Calculated properties

compound; symmetry; system; method; result
chalcopyrite ZnSiP2; I-42d; (110) surface; the study of adsorption in HSE06+D4 (starting from r²SCAN's structures); CO adsorption energy (HSE06+D4) -0.46 eV
AlZr₄N₂; Cmcm, #63; -; r2SCAN; "imaginary dielectric function ε2 (interband only) at 3 eV 13; imaginary dielectric function ε2 (interband only) at 5 eV 7.5"
ScPSe₃S; P-1, #2; -; r²SCAN+rVV10; "convex hull distance ΔE_hull 5 meV per atom; cohesive energy Ec 4.07 eV per atom; D_calc 3.86 g/cc"
AgBrCl; P2₁/m, #11; -; r²SCAN+D3(BJ); min. optical phonon freq. at Γ (imag. as negative) 29.69 1/cm